Computed values

amorphous Si at 2.285 g/cm³ | r²SCAN+rVV10 (remark: a learned potential made the glass) | pressure: -0.1 GPa
amorphous C55Si27N11H7 at 2.098 g/cm³ | r²SCAN+rVV10 (remark: a learned potential made the glass) | pressure: -1.2 GPa
amorphous Si52N34H14 at 2.393 g/cm³ | r²SCAN+rVV10 (remark: a learned potential made the glass) | pressure: -1.4 GPa
non-crystalline silicon-carbon (62 at.% Si and 38 at.% C, 2.280 g/cm3) | r²SCAN+rVV10 (remark: a learned potential made the glass) | pressure: -6.1 GPa
amorphous Si38H29C21N12 at 2.510 g/cm³ | r²SCAN+rVV10 (remark: a learned potential made the glass) | pressure: 0.3 GPa
non-crystalline silicon-boron (66 at.% Si and 34 at.% B, 2.258 g/cm3) | r²SCAN+rVV10 (remark: a learned potential made the glass) | pressure: -3.4 GPa
non-crystalline B₀.₂₉₁C₀.₇₀₉:H (14 at.% H, 2.478 g/cm3) | r²SCAN+rVV10 (remark: a learned potential made the glass) | pressure: 7.4 GPa
non-crystalline Si₀.₈₇₅N₀.₁₂₅:H (12 at.% H, 2.346 g/cm3) | r²SCAN+rVV10 (remark: a learned potential made the glass) | pressure: 1.2 GPa